Calculated properties

Formula & Symmetry & System & Method & Result \\
\hline
MgAs2O6 & P-31m & holes & HSE06 + spin-orbit coupling & Seebeck coefficient at 900 K (doping 1e+18 per cm³) 897 μV/K; Seebeck coefficient at 900 K (doping 1e+19 per cm³) 699 μV/K; Seebeck coefficient at 900 K (doping 1e+20 per cm³) 500 μV/K; Seebeck coefficient at 900 K (doping 1e+21 per cm³) 304 μV/K \\
RbGaMo2O8 & P-3m1 & - & r2SCAN meta-GGA & volume 17.2 Å³/atom \\